First-principles data

SrSbSe3 (R-3) | PET-OMAD-S+D3(BJ) (machine-learned potential) | unit-cell volume (hexagonal axes, 30 atoms): 882.4 Å³ | volume per atom: 29.41 Å³
AlI3 (P2_1/c) | DFT-LDA | unit-cell volume (Z = 4): 596.8 Å³
W2TiSiC4 (P3m1) | DFT (PBEsol) | unit-cell volume: 96.58 Å³ | number of formula units Z: 1
CoNi2Si3 (P4/mmm) | OFR2 | unit-cell volume: 64.22 Å³ | number of atoms in the cell: 6
VO(AsO4) (P4/n) | r2SCAN+U+rVV10 | unit-cell volume (14 atoms): 163.9 Å³
YFe4Co4Ni4 (I4/mmm) | DFT (r2SCAN) | unit-cell volume (26 atoms): 319.3 Å³
Ti6NiAl2 (P-62m) | DFT (r2SCAN) | unit-cell volume: 145.3 Å³ | number of formula units Z: 1
Ce2Mn2Zn15 (R-3m) | DFT (r2SCAN) | unit-cell volume (hexagonal axes): 922.8 Å³ | number of atoms in the cell: 57
Sr2ZrPbO6 (Pmna) | hybrid DFT (HSE06) | unit-cell volume (Z = 2): 283.8 Å³
ScBi2FeO6 (R3) | SevenNet-0 (machine-learned potential) | unit-cell volume (hexagonal axes): 403.4 Å³ | number of formula units Z: 3
LuSbCl6 (C2) | r2SCAN+D3(BJ) | unit-cell volume: 466.9 Å³ | number of formula units Z: 2 | volume per atom: 29.18 Å³
Nb2CSe2 (P3m1) | r2SCAN+rVV10 | unit-cell volume: 86.35 Å³ | number of formula units Z: 1
TaNiGe (P6_3mc) | DFT (PBEsol) | unit-cell volume (Z = 2): 84.66 Å³
rock-salt CaS | r2SCAN+rVV10 | unit-cell volume: 182.6 Å³ | number of atoms in the cell: 8
CsNdZnTe3 (Cmcm) | DFT (r2SCAN) | unit-cell volume: 925.4 Å³ | number of atoms in the cell: 24 | volume per atom: 38.56 Å³
Ni3Ag3Bi2 (Pm) | PET-OMat-S (machine-learned potential) | unit-cell volume: 144.9 Å³ | number of atoms in the cell: 8 | volume per atom: 18.11 Å³
MgAl2SnN4 (I-42m) | DFT (r2SCAN) | unit-cell volume: 192.2 Å³ | number of formula units Z: 2
RbSbF6 (R-3) | PBE0 | unit-cell volume (hexagonal axes): 425.5 Å³ | number of formula units Z: 3
Y4IrAl12 (Im-3m) | DFT (r2SCAN) | unit-cell volume: 637.8 Å³ | number of formula units Z: 2
ordered Na0.5Li0.5GeTaO5 (C2) | PET-OMAD-S (machine-learned potential) | unit-cell volume (32 atoms): 398.7 Å³ | volume per atom: 12.46 Å³
TlF (Cmcm) | DFT-LDA | unit-cell volume: 160.5 Å³ | number of atoms in the cell: 8 | volume per atom: 20.06 Å³
Mg3NCl2I (Pm) | MACE-MPA-0 (machine-learned potential) | unit-cell volume: 166.3 Å³ | number of formula units Z: 1 | volume per atom: 23.76 Å³
Y2ZrInN (P4/mmm) | DFT (PBEsol) | unit-cell volume: 101.1 Å³ | number of formula units Z: 1 | volume per atom: 20.23 Å³
LuPd2Si2 (I4/mmm) | DFT (PBEsol) | unit-cell volume (10 atoms): 162.2 Å³ | volume per atom: 16.22 Å³
ordered In0.5Al0.5As (Pmn2_1) | DFT (PBE) | unit-cell volume: 210.3 Å³ | number of atoms in the cell: 8 | volume per atom: 26.29 Å³
CrNbS2Cl4 (Fdd2) | DFT (PBE) | unit-cell volume (Z = 8): 1572 Å³
hcp Cu | DFT (PBEsol) | unit-cell volume (2 atoms): 22.73 Å³ | volume per atom: 11.36 Å³
MgGaAlS3Te (P1) | hybrid DFT (HSE06) | unit-cell volume: 173.9 Å³ | number of formula units Z: 1
Sr2PdPtAu2Al4 (Amm2) | hybrid DFT (HSE06) | unit-cell volume (20 atoms): 419.1 Å³
RhPt2Zn (R-3m) | DFT (PBEsol) | unit-cell volume (hexagonal axes): 170.7 Å³ | number of atoms in the cell: 12
Fe3PdPtNi7 (Pmmm) | EAM (force field) | unit-cell volume: 139.9 Å³ | number of formula units Z: 1
Ti2W2CN (Imm2) | DFT (r2SCAN) | unit-cell volume (Z = 2): 147.3 Å³ | volume per atom: 12.27 Å³